{"compound": "orthorhombic KBaSr2Ca4Nb8O24", "space_group": "Pmmm, #47", "method": "r2SCAN", "difference in %R between polarizations (λ = 633 nm) [points]": 20, "red-green coordinate a* minus yellow-blue coordinate b*": 35}